Within HSE06, CrMo2Pt6Zn3 (Cmmm) (remark: not the ground state) is found to have a net moment per formula unit of 3.48 μB.

Within r2SCAN+rVV10, KCrTe3 (Cmcm) (remark: the magnetic order is undecided) is found to have a net moment of 2.91 μB/formula unit.

Within r2SCAN+rVV10, In₄AsP₃ (P-43m, cubic) is found to have a net magnetic moment of 0.00 μB per formula unit.

MnCo3Fe2Ni2 (P-4m2) was studied in PBEsol (remark: not the ground state; doubtful), where its magnetic moment equals 10.98 μB/formula unit.

EuGeN₂ (P3m1, trigonal) was studied in HSE06 (remark: another spin order may be lower), where its net moment per formula unit equals 6.61 μB.

HfTa₆O₁₂ (Imm2, orthorhombic) was studied in r2SCAN (remark: the magnetic order is undecided), where its net moment m per formula unit equals 0.98 Bohr magnetons.

Within r2SCAN+U, CaFe₂O₄ (calcium ferrite) (Cmcm, orthorhombic) is found to have a net magnetic moment of 0.00 μB/formula unit.

Cu₂InBS₄ (I-4, tetragonal) was studied in HSE06, where its total spin moment equals 0.00 μB/formula unit.

Within r2SCAN, Ni₇Au₂ (P-31m, trigonal) is found to have a net magnetic moment of 5.1 μB/formula unit.

Within rev-vdW-DF2, VPtSe₂Te₂ (P3m1, trigonal) (remark: another spin order may be lower) is found to have a net magnetic moment of 1.39 μB per formula unit.

Within PBEsol, Mn2Zn2N (Cmmm) (remark: not the ground state) is found to have a magnetic moment of 3.41 μB per formula unit.

FeIr₃ (P2/m, monoclinic) was studied in MS1, where its magnetic moment per formula unit equals 0.00 μB.